1. TiO2(B) in C2/m, N on O's site, site 4i at 0.26 0 0.15: r²SCAN with HSE06 band edges no. of unpaired electrons for defect charge +3 2, no. of unpaired electrons for defect charge +2 1, no. of unpaired electrons for defect charge +1 0.00, no. of unpaired electrons for defect charge -1 0.00
2. mercury ferrite in Fd-3m, no. 227, temperature: 300, grain: 50, mass of: Hg, mass: 112.4: Boltzmann equation in r²SCAN+U, with Hg's mass set to 112.4 (remark: without scattering by spins) lattice thermal conductivity along the b axis at 300 K (BTE, r2SCAN+U) with the atomic mass of one element modified 4.06 W/mK, c-axis lattice thermal conductivity at 300 K from the Boltzmann transport equation in r2SCAN+U with the atomic mass of one element modified 4.06 W/mK, orientation-averaged lattice thermal conductivity κ_lat with boundary scattering in 50 nm grains and a modified mass for one element (r²SCAN+U, BTE, T = 300 K) 2.79 W/mK
3. TiGeO4 in P2/c, no. 13, fixed SnGeO4 cell: HSE06+BSE binding energy of the lowest Q = 0 exciton 0.490 eV, real part of the complex refractive index at 589 nm with excitonic effects 2.448
4. In2Al2As3Sb in R3m, no. 160: OFR2 (remark: doubtful: it includes the strain energy of another functional's geometry) formation enthalpy -0.32 eV/atom
5. Ba2PtAg3 in Fmmm: r²SCAN average partial charge on barium by Bader partitioning 1.31 e, average partial charge on platinum by Bader partitioning -1.15 e, average partial charge on silver by Bader partitioning -0.49 e
6. Th3Sb4(110) contacted by ScB12(110): r²SCAN+rVV10 with HSE06 band edges (remark: this method failed a lab check: a barrier's change between two metals on one substrate) electron barrier height -0.16 eV, hole barrier height 0.30 eV
7. CdAt2 in C2/m, no. 12: LDA conduction-band effective mass 0.10 m_0
8. Ni5IrZn4 in P4/mmm, no. 123: r²SCAN on-site magnetic moment m_Ir 0.70 Bohr magnetons
9. Heusler Co2HfSn: r²SCAN, from the Fermi surface average unscreened plasma frequency 3.33 eV
10. CsYZnTe3 in Cmcm, no. 63, at a temperature of 300 K: r²SCAN+rVV10 cubic anharmonicity of the forces at classical thermal amplitudes as a percentage of the harmonic term 22, percentage contribution of four-phonon processes to the scattering of heat-carrying phonons 11, Wigner coherence term as a percentage of total κ_L 8
11. Hf3Cu2Al3 in Cmcm: r²SCAN EFG tensor eigenvalue V_zz for Cu 2.80 ×10²¹ V/m², quadrupole asymmetry parameter for copper 0.01, magnitude of C_Q(Cu) 14.9 MHz, highest-frequency Cu NQR line 7.45 MHz
12. indium(III) telluride in P61, no. 169: r²SCAN+rVV10 shifted to the HSE06 gap n_o(589 nm) 3.92, refractive index at 589 nm for light polarized along c 3.50
13. Ba5Ta4O15 in P-3m1, K on Ba's site, site 1a at 0 0 0: DD-RSH-CAM (remark: further charges may be stable) trap level E_t − E_v (0/−) 1.56 eV, trap depth E_c − E_t (0/−) 4.08 eV
14. Ta3TiO8 in I-42m, no. 121: r²SCAN+D3(BJ)-ATM density of electronic states g(E) within roughly 0.4 eV on either side of the Fermi level 0.359 states/eV per atom, spin polarization near E_F 95.80 %, maximum site-projected spin moment 1.139 Bohr magnetons
15. PtCrRhO6 in P-31c: r²SCAN ρλ along the worst axis 51.3 ×10⁻¹⁶ Ω m², spin polarisation of the current 100 %
16. lanthanum yttrium sulfide in Pnma, no. 62: r²SCAN high-frequency edge of the phonon DOS 333 cm-1, highest longitudinal-optic mode frequency at the Brillouin zone centre 333 cm-1, average phonon frequency 184 cm-1, θ_D (from mean phonon frequency) 352 K, largest phonon band gap 0 cm-1, zero-point vibrational energy 34.2 meV/atom
17. Mn2CrSe4 in P1, no. 1: r²SCAN highest spin moment in any atom-centred sphere 3.81 Bohr magnetons
18. SmCuS2 in P21/c, no. 14: r²SCAN formation enthalpy -1.62 eV/atom
19. wurtzite gallium nitride in P63mc, no. 186, N_i: HSE06 trap level E_t − E_v (2+/+) 0.35 eV, trap depth E_c − E_t (2+/+) 2.85 eV, trap level E_t − E_v (+/0) 2.00 eV, trap depth E_c − E_t (+/0) 1.20 eV, trap level E_t − E_v (0/−) 2.65 eV, trap depth E_c − E_t (0/−) 0.55 eV
20. amorphous Ta50Y50 oxide: r²SCAN+rVV10 (remark: a learned potential made the glass) high-frequency dielectric constant 4.13, relative permittivity ε_r (static) 21.5
21. Magnéli phase Ti6O11 in P-1, no. 2: HSE06 magnitude of the largest Ti magnetic moment within atomic spheres 0.57 Bohr magnetons
22. hafnium silicate in I41/amd, no. 141, Y_Hf–V_O complex: r²SCAN metastable trap level E_t − E_v (+/0) 2.88 eV, metastable trap level E_t − E_v (0/−) 2.63 eV
23. Bi2SiTe4 in R-3m, no. 166: HSE06+D3 (remark: without spin-orbit coupling) calculated bandgap energy 0.66 eV
24. Li2MgSiSe4 in Pmn21: r²SCAN m_e*[100] 0.30 m_0, electron effective mass m_e* along the c direction 0.59 m_0, electron effective mass m_e* along the b direction 0.86 m_0